First-principles data

Task: estimate the r2SCAN meta-GGA result for the strontium rhodium iridium oxide Sr₂RhIrO₆ (C2/m).
Answer: field gradient Vzz (Sr) 4.74 ×10²¹ V/m², field gradient's asymmetry (Sr) 0.53, quadrupole coupling size (Sr) 34.9 MHz, highest NQR line (Sr) 5.69 MHz, field gradient Vzz (Rh) -4.87 ×10²¹ V/m² and field gradient's asymmetry (Rh) 0.31

Task: estimate the r2SCAN meta-GGA result for Ca₈AgZn₂ intermetallic (C2/m).
Answer: field gradient Vzz (Ag) 3.17 ×10²¹ V/m², field gradient's asymmetry (Ag) 0.65, field gradient Vzz (Zn) -2.95 ×10²¹ V/m², field gradient's asymmetry (Zn) 0.28, quadrupole coupling size (Zn) 8.71 MHz and highest NQR line (Zn) 2.57 MHz

Q: What does r2SCAN meta-GGA give for Cs4CaU3O12 (Im-3m)?
A: The field gradient Vzz (Cs) is 5.90 ×10²¹ V/m², the field gradient's asymmetry (Cs) is 0.00, the quadrupole coupling size (Cs) is 0.489 MHz, the highest NQR line (Cs) is 0.105 MHz, the field gradient Vzz (Ca) is 0.00 ×10²¹ V/m² and the field gradient Vzz (U) is 27.2 ×10²¹ V/m².

Task: estimate the r2SCAN+U result for the barium manganese uranium oxide BaMnUO₆ (P312).
Answer: field gradient Vzz (Ba) -11.3 ×10²¹ V/m², field gradient's asymmetry (Ba) 0.00, quadrupole coupling size (Ba) 64.7 MHz, highest NQR line (Ba) 32.3 MHz, field gradient Vzz (Mn) -0.57 ×10²¹ V/m² and field gradient's asymmetry (Mn) 0.00

Task: estimate the r2SCAN+rVV10 result for Y₈AsTe₃S₃ (R3̄m).
Answer: field gradient Vzz (S) 0.39 ×10²¹ V/m², field gradient's asymmetry (S) 0.10, quadrupole coupling size (S) 0.650 MHz and highest NQR line (S) 0.325 MHz

Q: What does r2SCAN meta-GGA give for La₆In₂CO (Fm3̄m)?
A: The field gradient Vzz (O) is 0.00 ×10²¹ V/m².

Q: What does r2SCAN+rVV10 give for C₂₉H₂₀CoN₂O₃P (C2)?
A: The field gradient Vzz (N) is -7.57 ×10²¹ V/m², the field gradient's asymmetry (N) is 0.02, the quadrupole coupling size (N) is 3.74 MHz, the highest NQR line (N) is 2.82 MHz, the field gradient Vzz (Co) is 11.0 ×10²¹ V/m² and the field gradient's asymmetry (Co) is 0.07.

Q: What does r2SCAN+U+rVV10 give for the thallium indium vanadium bromide Tl₂InVBr₆ (P1̄)?
A: The field gradient Vzz (V) is 6.69 ×10²¹ V/m², the field gradient's asymmetry (V) is 0.47, the quadrupole coupling size (V) is 8.41 MHz and the highest NQR line (V) is 1.76 MHz.

Q: What does r2SCAN meta-GGA give for the palladium telluride Pd₃Te₂ (Ibam)?
A: The field gradient Vzz (Te) is -6.49 ×10²¹ V/m² and the field gradient's asymmetry (Te) is 0.70.

Q: What does r2SCAN meta-GGA give for CaYGa₂Al₂ intermetallic (P3̄m1)?
A: The field gradient Vzz (Ca) is -0.17 ×10²¹ V/m², the field gradient's asymmetry (Ca) is 0.00, the quadrupole coupling size (Ca) is 0.171 MHz, the highest NQR line (Ca) is 0.037 MHz, the field gradient Vzz (Y) is 1.63 ×10²¹ V/m² and the field gradient's asymmetry (Y) is 0.00.

Task: estimate the r2SCAN meta-GGA result for the lithium mercury iridium oxide Li₂Hg₂IrO₆ (C2/m).
Answer: field gradient Vzz (Li) 0.081 ×10²¹ V/m², field gradient's asymmetry (Li) 0.86, quadrupole coupling size (Li) 0.078 MHz and highest NQR line (Li) 0.044 MHz

Task: estimate the r2SCAN meta-GGA result for Nb₂V₃Mn intermetallic (P6₃/mmc).
Answer: field gradient Vzz (Nb) -0.94 ×10²¹ V/m², field gradient's asymmetry (Nb) 0.08, quadrupole coupling size (Nb) 7.28 MHz, highest NQR line (Nb) 1.21 MHz, field gradient Vzz (V) -0.51 ×10²¹ V/m² and field gradient's asymmetry (V) 0.75

Task: estimate the r2SCAN meta-GGA result for the strontium calcium silicide Sr₂CaSi₆ (P6/mmm).
Answer: field gradient Vzz (Ca) -0.21 ×10²¹ V/m², field gradient's asymmetry (Ca) 0.00, quadrupole coupling size (Ca) 0.210 MHz, highest NQR line (Ca) 0.045 MHz, field gradient Vzz (Si) -2.65 ×10²¹ V/m² and field gradient's asymmetry (Si) 0.23

Q: What does r2SCAN+rVV10 give for the rubidium sodium thallium antimonide RbNaTlSb (R3m)?
A: The field gradient Vzz (Rb) is -2.96 ×10²¹ V/m², the field gradient's asymmetry (Rb) is 0.00, the quadrupole coupling size (Rb) is 9.57 MHz, the highest NQR line (Rb) is 4.79 MHz, the field gradient Vzz (Na) is 1.78 ×10²¹ V/m² and the field gradient's asymmetry (Na) is 0.00.

Q: What does r2SCAN meta-GGA give for Ag₆SeS₂ (C2/m)?
A: The field gradient Vzz (Se) is -22.2 ×10²¹ V/m², the field gradient's asymmetry (Se) is 0.51, the field gradient Vzz (S) is 4.98 ×10²¹ V/m², the field gradient's asymmetry (S) is 0.91, the quadrupole coupling size (S) is 8.35 MHz and the highest NQR line (S) is 4.71 MHz.

Q: What does r2SCAN meta-GGA give for Pd₄SiAs (Pnma)?
A: The field gradient Vzz (Si) is 0.80 ×10²¹ V/m², the field gradient's asymmetry (Si) is 0.64, the field gradient Vzz (As) is -6.35 ×10²¹ V/m², the field gradient's asymmetry (As) is 0.68, the quadrupole coupling size (As) is 47.8 MHz and the highest NQR line (As) is 25.6 MHz.